Calculated properties

Crystal, Space group, System, Method, Remark, Result
Ba2Sc2O5, "Ima2, orthorhombic", "neutral Va_{O} (6-fold site), 36-atom host supercell", DFT-PBEsol, "doubtful: the moment doesn't fit the electron count, so bands are partly filled on this k-mesh", theoretical max. energy gap near E_F 1.654 eV; theoretical electronic gap between occupied and empty levels 0.000 eV
Ca2YAgSe4, "P2/m, monoclinic", "neutral Va_{Ca} (site 2 of 2), 32-atom host supercell", HSE03, -, theoretical max. energy gap near E_F 0.786 eV; theoretical electronic gap between occupied and empty levels 0.053 eV
Cu2InBSe4, I-4, "Br substituting for Se, 1 in 20", hybrid DFT (HSE06), "doubtful: a hybrid seldom loses a moment, so this one has probably kept a false state from its start", theoretical max. energy gap near E_F 1.613 eV; theoretical electronic gap between occupied and empty levels 0.000 eV; net spin magnetization integrated over the cell 0.000 Bohr magnetons; highest spin moment of any atom 0.000 Bohr magnetons
Sr3InCrO6, "R-3c, rhombohedral", "Si_{In}, on 1 of 4 sublattice sites", DD-RSH-CAM, "not the ground state; doubtful: the moment doesn't fit the electron count, so bands are partly filled on this k-mesh", theoretical max. energy gap near E_F 4.681 eV; theoretical electronic gap between occupied and empty levels 0.000 eV; net spin magnetization integrated over the cell 12 Bohr magnetons; highest spin moment of any atom 2.662 Bohr magnetons